| Crystal | Space group | Functional | Total spin moment per formula unit [μB] |
|---|---|---|---|
| BaLa₂P | R-3m | r2SCAN+rVV10 | 1.01 |